Task: estimate the r2SCAN meta-GGA result for PbGe5SiC (Pmm2).
Answer: mean nearest-neighbour (NN) distance of carbon for a coordination number of 4 2.107 Å